Computed values

compound & symmetry & theory & result \\
\hline
Y8P3NTe4 & R-3m & r2SCAN & energy above hull 88 meV/atom; cohesive energy 5.28 eV/atom; states at Fermi level 0.36 per eV per atom; unenhanced Sommerfeld coefficient 13.6 mJ/(mol K²); density 5.57 g/cm³; formation energy with spin-orbit coupling -1.712 eV/atom \\
orthorhombic Al3 Au2 Hf1 Ir1 Zr2 & #38 & r2SCAN & energy above hull 0.0 meV/atom; cohesive energy 5.57 eV/atom; states at Fermi level 0.44 per eV per atom; unenhanced Sommerfeld coefficient 9.27 mJ/(mol K²); density 10.53 g/cm³; formation energy with spin-orbit coupling -0.880 eV/atom \\
tetragonal Al4 Ga4 Zn1 & #139 & r2SCAN & energy above hull 96 meV/atom; cohesive energy 2.93 eV/atom; states at Fermi level 0.36 per eV per atom; unenhanced Sommerfeld coefficient 7.74 mJ/(mol K²); density 5.11 g/cm³ \\
rhombohedral B2 Ca3 Ni6 Ru1 & #166 & r2SCAN & energy above hull 42 meV/atom; cohesive energy 4.66 eV/atom; states at Fermi level 0.73 per eV per atom; unenhanced Sommerfeld coefficient 20.6 mJ/(mol K²); density 6.11 g/cm³ \\